First-principles data

G₀W₀@r2SCAN predicts that GeSeS (I212121, orthorhombic) has a calculated minimum direct gap minus fundamental gap from G0W0, excluding exciton binding of 0.14 eV.